DFT results

PtCoO2 (R-3m)
functional: SevenNet-0 (machine-learned potential)
unit-cell volume (hexagonal axes, Z = 3): 126.8 Å³